- MgZnO2 in R-3m, No. 166: r2SCAN phonon free energy at 50 K 62 meV per atom, phonon free energy at 100 K 61 meV per atom, phonon free energy at 200 K 54 meV per atom, phonon free energy at 298 K 39 meV per atom, phonon free energy at 600 K -45 meV per atom, phonon free energy at 1000 K -211 meV per atom
- α-V2O5 in Pmmn, self-trapped electron: r2SCAN+rVV10 energy gain upon self-trapping 0.14 eV, energy level below the conduction band minimum 0.50 eV, lattice deformation energy 0.36 eV